Formula & Symmetry & Theory & Result \\
\hline
AlIn$_{3}$PNSb$_{2}$ & No. 6 & PBEsol & conventional cell volume 196.5 Å³; number of atoms in the cell 8 \\
GaPt$_{2}$CaSi & No. 129 & PBEsol & volume of the conventional unit cell 177.3 Å³; number of atoms in the cell 10 \\
Pb$_{2}$Cs$_{2}$STe$_{2}$ & No. 12 & r2SCAN & cell volume 623.7 Å³; number of atoms in the cell 14; volume per atom 44.55 Å³ \\
Y2ScAlN4 & P2/m & PBEsol & volume of the conventional unit cell 96.66 Å³; number of atoms in the cell 8; volume per atom 12.08 Å³ \\
Li$_{3}$H$_{2}$ & No. 166 & vdW-DF3-opt2 & cell volume (hexagonal axes) 150.6 Å³; number of atoms in the cell 15; volume per atom 10.04 Å³ \\
HgCdMg$_{2}$Se$_{4}$ & No. 82 & r2SCAN+rVV10 & unit cell volume 437.3 Å³; number of formula units Z 2 \\
Ge$_{2}$ScSbTe$_{5}$ & No. 160 & rev-vdW-DF2 & cell volume (hexagonal axes) 803.4 Å³; number of atoms in the cell 27 \\
ordered Ga$_{0.5}$Al$_{0.5}$N & No. 26 & SevenNet-l3i5 (machine-learned potential) & volume of the unit cell 89.36 Å³; number of atoms in the cell 8 \\